| formula | symmetry | method | result |
|---|---|---|---|
| Mg6S5Te | P3m1 | SevenNet-l3i5 (machine-learned potential) | cell volume (12 atoms) 297.2 Å³; volume per atom 24.77 Å³ |
| tetragonal Re₄CrSi₃ | #140 | MACE-MPA-0 (machine-learned potential) | cell volume (32 atoms) 416.7 Å³; volume per atom 13.02 Å³ |
| Cu2MgSiTe4 | I-42m | DFT (r2SCAN) | cell volume (16 atoms) 444.6 Å³ |
| BaMn2Si2 | I4/mmm | DFT (r2SCAN) | cell volume 207.4 Å³; number of atoms in the cell 10 |
| trigonal Y₂Zr₁₁C₁₂ | #147 | DFT (r2SCAN) | cell volume 1055 Å³; number of formula units Z 3 |
| monoclinic Pb₃Sn₂S₅ | #12 | DFT-PBEsol | cell volume (20 atoms) 496.1 Å³ |
| tetragonal MgNi₂Ga | #123 | DFT (r2SCAN) | cell volume 51.28 Å³; number of atoms in the cell 4 |
| monoclinic Sr₂Lu₂O₅ | #11 | DFT (r2SCAN) | cell volume (Z = 8) 1064 Å³ |